r2SCAN predicts that BaHfSi3O9 in P-6c2, no. 188 has an electron Frohlich coupling of 3.21, an electron polaron binding of 191 meV, an electron polaron mass of 1.3 m_e, a hole Frohlich coupling of 8.13 and a mean longitudinal polar phonon of 57 meV.
r2SCAN predicts that Li3TaO4 in C2/m has an electron Frohlich coupling of 3.79, an electron polaron binding of 306 meV, a hole Frohlich coupling of 4.28, a hole polaron binding of 344 meV and a mean longitudinal polar phonon of 76 meV.
r2SCAN gives Ba<sub>7</sub>ZrB<sub>6</sub>O<sub>18</sub> in No. 148 an electron Frohlich coupling of 6.09 and a mean longitudinal polar phonon of 49 meV.
r2SCAN gives yttrium copper scandium sulfide (YCuSc<sub>4</sub>S<sub>8</sub>) in No. 160 an electron Frohlich coupling of 1.13, an electron polaron binding of 49 meV, an electron polaron mass of 0.92 m_e, a hole Frohlich coupling of 2.09, a hole polaron binding of 92 meV and a hole polaron mass of 4.2 m_e.
r2SCAN+rVV10 and r2SCAN predicts that ErSeI in No. 59 has an electron Frohlich coupling of 2.00, an electron polaron binding of 43 meV, an electron polaron mass of 0.90 m_e and a mean longitudinal polar phonon of 21 meV.
r2SCAN+rVV10 and r2SCAN predicts that ZnSb<sub>2</sub>F<sub>8</sub> in No. 12 has an electron Frohlich coupling of 5.09, an electron polaron binding of 258 meV, a hole Frohlich coupling of 6.60 and a mean longitudinal polar phonon of 47 meV.
r2SCAN gives red lead (Pb<sub>3</sub>O<sub>4</sub>) in No. 135 an electron Frohlich coupling of 1.53, an electron polaron binding of 65 meV, an electron polaron mass of 0.52 m_e, a hole Frohlich coupling of 2.94, a hole polaron binding of 127 meV and a hole polaron mass of 2.7 m_e.
r2SCAN gives magnesium zinc tungsten nitride (MgZnW<sub>2</sub>N<sub>4</sub>) in No. 164 an electron Frohlich coupling of 0.757, an electron polaron binding of 27 meV, an electron polaron mass of 0.64 m_e, a hole Frohlich coupling of 0.709, a hole polaron binding of 26 meV and a hole polaron mass of 0.55 m_e.
r2SCAN predicts that Pr3Si2O7Cl3 in P21 has an electron Frohlich coupling of 4.63, an electron polaron binding of 221 meV, a hole Frohlich coupling of 8.61 and a mean longitudinal polar phonon of 44 meV.
r2SCAN+rVV10 and r2SCAN predicts that cesium ytterbium chloride (CsYbCl<sub>3</sub>) in No. 221 has an electron Frohlich coupling of 3.53, an electron polaron binding of 65 meV, an electron polaron mass of 0.81 m_e, a hole Frohlich coupling of 15.8 and a mean longitudinal polar phonon of 18 meV.
r2SCAN gives ilmenite-type zinc metatitanate in No. 148 an electron Frohlich coupling of 4.07, an electron polaron binding of 332 meV, a hole Frohlich coupling of 2.53 and a hole polaron binding of 204 meV.
r2SCAN+rVV10 and r2SCAN gives Ga<sub>2</sub>BaTe<sub>2</sub>Se<sub>2</sub> in No. 66 an electron Frohlich coupling of 0.919, an electron polaron binding of 19 meV, an electron polaron mass of 0.39 m_e, a hole Frohlich coupling of 1.49, a hole polaron binding of 30 meV and a hole polaron mass of 0.96 m_e.
r2SCAN gives brannerite-type cadmium metavanadate an electron Frohlich coupling of 2.99, an electron polaron binding of 209 meV, an electron polaron mass of 4.2 m_e, a hole Frohlich coupling of 2.23, a hole polaron binding of 164 meV and a hole polaron mass of 2.1 m_e.
r2SCAN predicts that Ba<sub>2</sub>NF in No. 166 has an electron Frohlich coupling of 2.80, an electron polaron binding of 122 meV, an electron polaron mass of 1.1 m_e, a hole Frohlich coupling of 8.00 and a mean longitudinal polar phonon of 42 meV.